Calculated properties

L10 AuCu, uniaxially strained by +2% along [100]; PET-OMAD-S (machine-learned potential); lowest zone-centre optic mode frequency (negative when imaginary) 146.4 cm^-1
YIr$_{2}$B$_{2}$C [I4/mmm, No. 139]; DFT-PBEsol; lowest zone-centre optic mode frequency (negative when imaginary) 99.26 cm^-1; basal-plane resistivity due to electron-phonon scattering at 300 K 12.65 micro-ohm cm; c-axis ρ$_{e}$-ph at 300 K 16.91 micro-ohm cm; λ$_{ep}$ 0.339; 300 K electron mean free path 9.432 nm
HfSH2 [R3m], on the lattice of HfSeH2; DFT-PBEsol; lowest zone-centre optic mode frequency (negative when imaginary) 231.8 cm^-1
Cd$_{3}$BiI$_{3}$ [Pm, No. 6]; PET-OMat-S (machine-learned potential); lowest zone-centre optic mode frequency (negative when imaginary) 17.18 cm^-1
Rh4Ni [I4/m], at 2.5 GPa; DFT-PBEsol; lowest zone-centre optic mode frequency (negative when imaginary) 165.6 cm^-1
ordered Sn$_{0.3}$Si$_{0.7}$ [I-4m2, No. 119]; SevenNet-l3i5 (machine-learned potential); lowest zone-centre optic mode frequency (negative when imaginary) 42.63 cm^-1
PdPt$_{5}$Ag$_{2}$ [Immm, No. 71], uniaxially strained by -0.8% along [001]; PET-OMat-S (machine-learned potential); lowest zone-centre optic mode frequency (negative when imaginary) 72.99 cm^-1
Sr$_{2}$RuGa [R3m, No. 160], (0001)-plane biaxial strain: -1.5%; DFT-r2SCAN; lowest zone-centre optic mode frequency (negative when imaginary) 70.95 cm^-1
Na$_{2}$MgC$_{2}$O$_{6}$ [R-3m, No. 166]; MACE-MPA-0 (machine-learned potential); lowest zone-centre optic mode frequency (negative when imaginary) -123.0 cm^-1
SbTe$_{2}$ [C2/m, No. 12]; DFT-PBEsol; lowest zone-centre optic mode frequency (negative when imaginary) 34.11 cm^-1
Mg$_{2}$In$_{2}$S$_{3}$Te$_{2}$ [P-3m1, No. 164]; MACE-MPA-0+D3(BJ) (machine-learned potential); lowest zone-centre optic mode frequency (negative when imaginary) 22.71 cm^-1
NaYO2 [P63/mmc], +1% uniaxial strain along [11-20]; DFT-PBEsol; lowest zone-centre optic mode frequency (negative when imaginary) 34.13 cm^-1; one-third of the trace of the high-frequency dielectric tensor 3.627; static refractive index n(0) averaged over directions 1.905
SrNi$_{3}$ [R-3m, No. 166]; DFT-HSE06; lowest zone-centre optic mode frequency (negative when imaginary) -116.7 cm^-1
Ge2SiN4 [Imma], -2.25% biaxial strain in the (001) plane; DFT-r2SCAN; lowest zone-centre optic mode frequency (negative when imaginary) 173.9 cm^-1; orientation-averaged phonon thermal conductivity at 300 K 69.33 W/m-K; isotopically pure lattice thermal conductivity κ$_{pure}$ at 300 K, averaged over x, y and z 75.06 W/m-K
LiSi$_{2}$P$_{3}$ [Imm2, No. 44]; DFT-r2SCAN; lowest zone-centre optic mode frequency (negative when imaginary) 99.73 cm^-1
Ra$_{2}$LaSbO$_{6}$ [R-3, No. 148], uniaxially strained by +1.5% along [11-20]; DFT-PBEsol; lowest zone-centre optic mode frequency (negative when imaginary) 27.94 cm^-1; one-third of the trace of the high-frequency dielectric tensor 4.477; static refractive index n(0) averaged over directions 2.116
Ag$_{5}$F$_{4}$Br [I4/m, No. 87]; DFT-PBEsol; lowest zone-centre optic mode frequency (negative when imaginary) -49.46 cm^-1
LiCdPTe$_{4}$ [I-4, No. 82], uniaxially strained by -2.4% along [110]; HSE12; lowest zone-centre optic mode frequency (negative when imaginary) 28.29 cm^-1
Li$_{2}$O [Fm-3m, No. 225], (110)-plane biaxial strain: -4.5%; DFT-PBEsol; lowest zone-centre optic mode frequency (negative when imaginary) 449.8 cm^-1; orientation-averaged phonon thermal conductivity at 300 K 31.10 W/m-K; isotopically pure lattice thermal conductivity κ$_{pure}$ at 300 K, averaged over x, y and z 32.42 W/m-K
Mg$_{2}$BN$_{2}$Br [C2/c, No. 15]; DFT-HSE06; lowest zone-centre optic mode frequency (negative when imaginary) 63.31 cm^-1
InGa$_{3}$N$_{3}$As [Cm, No. 8], (010)-plane biaxial strain: +3%; DFT-PBEsol; lowest zone-centre optic mode frequency (negative when imaginary) 73.84 cm^-1
AlGaSnI$_{6}$ [R3, No. 146]; HSE06+D3(BJ); lowest zone-centre optic mode frequency (negative when imaginary) 25.08 cm^-1
Sc2Si4O11 [P-1]; rVV10; lowest zone-centre optic mode frequency (negative when imaginary) -127.7 cm^-1
BaMg$_{2}$SbBi [P3m1, No. 156]; DFT-r2SCAN; lowest zone-centre optic mode frequency (negative when imaginary) 61.09 cm^-1; orientation-averaged phonon thermal conductivity at 300 K 4.991 W/m-K; 300 K lattice thermal conductivity (LTC) transverse to the c axis 5.406 W/m-K; lattice thermal conductivity parallel to c (300 K) 4.162 W/m-K; isotopically pure lattice thermal conductivity κ$_{pure}$ at 300 K, averaged over x, y and z 5.053 W/m-K